Simulation summary

crystal & symmetry & system & functional & result \\
\hline
GdTiGe & I4/mmm & - & r2SCAN & log moment slope with log volume 0.08; hydrostatic bulk modulus 87.7 GPa \\
Y2CeK3Se6 & C2/m & for T = 300 K & r²SCAN+rVV10 & median speed (heat carriers along the best direction) 1.5 km/s; median lifetime (heat carriers along the best direction) 11 ps \\
Rh4Si3As & Pm & - & r2SCAN & energy of formation -0.78 eV per atom \\
CuLa4Ge8 & Pmm2 & - & r2SCAN & electrons per atom (filled shells, Ge 4s) 1.4; band centre from the Fermi level (filled shells, Ge 4s) -8.05 eV; electrons per atom (filled shells, Ge 4p) 2.7; band centre from the Fermi level (filled shells, Ge 4p) -2.38 eV \\
SnTaZr & I4/mmm & - & r2SCAN & states at the Fermi level 0.45 per eV per atom \\
Ga3Rh4Cr & R-3m & - & r2SCAN & nearest neighbours (Rh–Ga) 2.53 Å; nearest neighbours (Cr–Rh) 2.63 Å \\
PtK2Cl4F2 & I4/mmm & - & r2SCAN & electron density of states mass 2.0 m_e; effective density of conduction states at 300 K 7.1e+19 per cm³; distance to the next conduction band 1.01 eV; hole mass 3.7 m_e; hole density of states mass 8.4 m_e; effective density of valence states at 300 K 6.1e+20 per cm³ \\
MnLi2F6 & P-3m1 & - & r²SCAN+U & net moment 0.33 μB per atom \\
Rb2InAt6O18 & R-3 & - & r2SCAN & energy of formation -0.67 eV per atom \\
MoCa3O5 & P21/c & - & r2SCAN & volume 13.4 Å³ per atom \\
I41/amd GdVO4(110) on Pm-3m CsBr(110) & - & - & r²SCAN+rVV10 & work of separation 0.327 J/m²; shortest distance across 2.96 Å; interface dipole 1.11 eV \\
CdRbPO4 & P21/m & - & r2SCAN & hole mass (at 2° from a) 4.0 m_e; hole mass (along b) 7.5 m_e; hole mass (at 2° from the normal to the ab plane) 24 m_e \\